When FeB-type YNi [Pnma] is calculated with MACE-MPA-0 (machine-learned potential), the unit-cell volume (Z = 4) is 162.3 Å³.
We ran r²SCAN on TiTaW3Hg [P4/nmm] and found that its cell volume V (12 atoms) is 205.0 Å³.
When α-Cr is calculated with PET-MAD-S 1.6 (machine-learned potential), the unit-cell volume (2 atoms) is 22.89 Å³.
When Sc2ZrSiO7 [Cm] is calculated with GGA-PBE, the unit cell volume (Z = 2) is 296.4 Å³.
We ran GFN1-xTB (tight binding) on Al7P5Sb2 [R3m] and found that its cell volume (hexagonal axes, 42 atoms) is 936.4 Å³.
When Al72SbO72N23 [P3m1] is calculated with r²SCAN, the cell volume V (Z = 1) is 1547 Å³ and the volume per atom is 9.210 Å³.
We ran r2SCAN+U on Cu2Co3O8 [P-1] and found that its cell volume (Z = 1) is 117.5 Å³ and its volume per atom is 9.040 Å³.
When YAl2N3 [P3m1] is calculated with GGA-PBE, the cell volume V is 78.47 Å³ and the number of atoms in the cell is 6.
When HfNb3Si4 [Pmmn] is calculated with MACE-MPA-0 (machine-learned potential), the volume of the conventional unit cell (16 atoms) is 260.1 Å³ and the volume per atom is 16.26 Å³.
When Pb6S5Te [C2/m] is calculated with HSE, the cell volume (24 atoms) is 670.2 Å³.
We ran PET-OMAD-S (machine-learned potential) on BaSn2PAs [P4mm] and found that its volume of the unit cell (Z = 1) is 166.4 Å³.
When Li2LaAcF8 [I-4] is calculated with r²SCAN, the conventional cell volume is 340.8 Å³, the number of atoms in the cell is 24 and the volume per atom is 14.20 Å³.
When Ag14InGa [Amm2] is calculated with r²SCAN, the unit-cell volume is 560.6 Å³ and the number of formula units Z is 2.
We ran GGA-PBEsol on Ti3Pd3GeSi2 [Imm2] and found that its unit-cell volume (Z = 2) is 298.0 Å³ and its volume per atom is 16.55 Å³.
We ran r²SCAN on Ca2Sc2O5 [P21/m] and found that its unit cell volume (Z = 8) is 886.3 Å³.
When Cs3AlGa2Bi3H3 [R3] is calculated with SevenNet-l3i5 (machine-learned potential), the unit cell volume (hexagonal axes) is 1163 Å³ and the number of atoms in the cell is 36.
We ran r²SCAN on ThBe2H2 [P6/mmm] and found that its conventional cell volume is 55.10 Å³ and its number of atoms in the cell is 5.
When NbMo3S4Se4 [Pm] is calculated with LDA, the unit-cell volume is 223.1 Å³ and the number of formula units Z is 1.
When Ga3AlPAs3 [Pmm2] is calculated with BEEF-vdW, the unit cell volume (8 atoms) is 185.6 Å³.
We ran r2SCAN+rVV10 on InGa2Te3 [C2/m] and found that its unit cell volume is 777.6 Å³ and its number of atoms in the cell is 24.
When TiRu2Al5 [Cm] is calculated with r2SCAN+rVV10, the volume of the unit cell (Z = 2) is 237.2 Å³.
When V2GaN MAX phase is calculated with GGA-PBEsol, the cell volume V (8 atoms) is 91.04 Å³.
When Ge3Te2Cl6 [P-3] is calculated with GGA-PBEsol, the unit-cell volume (33 atoms) is 1099 Å³ and the volume per atom is 33.31 Å³.
We ran PET-OMAD-S (machine-learned potential) on chalcopyrite ZnSiAs2 and found that its volume of the conventional unit cell is 342.2 Å³ and its number of formula units Z is 4.